DFT results

[r2SCAN shifted to the HSE06 gap] heptascandium decachloride (C2/m, No. 12): calculated absorption onset energy minus bandgap = 0.00 eV, photon energy hν at the 10 per micron onset of direct absorption = 1.27 eV, α_direct at λ = 589 nm = 30 per μm, photovoltaic efficiency limit of a 0.5 μm film from direct optical transitions = 16.4 %
[r2SCAN] CaGa4O7 (C2/c, No. 15), neutral vacancy on the Ga sublattice (VGa), at (0.12, 0.44, 0.74), Wyckoff 8f, μ_Ga at the Ga-rich limit: ΔE_f = 9.4 eV
[PBEsol] LaFe2PN (Cmcm, No. 63), (100) face, film thickness 3.7 Å: electron work function = 3.5 eV
[r2SCAN] Sc6C2NS3 (C2/m, No. 12), (001) face, terminated by half a layer of S over 3 Sc: surface energy γ = 1.6 J m-2
[r2SCAN] MgPt5As (P4/mmm, No. 123), neutral vacancy on the Pt sublattice (VPt), Wyckoff position 4i (0, 0.5, 0.28), Pt-rich limit: energy of formation with atoms fixed at their unrelaxed positions = 1.34 eV, variation of the total magnetic moment = 0.0 μB
[r2SCAN] Li3UN3 (Pm-3m, No. 221): incompressibility = 146 GPa
[vdW-DF2] epsilon-triiron nitride, ↑↓↑↓ spin order: total magnetic moment per atom = 0.0 μB/atom; vs experiment: Fe3N (P6322): saturation moment per atom 1.51 μB (average per Fe atom)
[r2SCAN+rVV10 shifted to the HSE06 gap] PtSnS4 (C2/m, No. 12): calculated absorption onset energy minus bandgap = 0.43 eV, photon energy hν at the 10 per micron onset of direct absorption = 2.42 eV, α_direct at λ = 589 nm = 0.00 per μm, photovoltaic efficiency limit of a 0.5 μm film from direct optical transitions = 11.6 %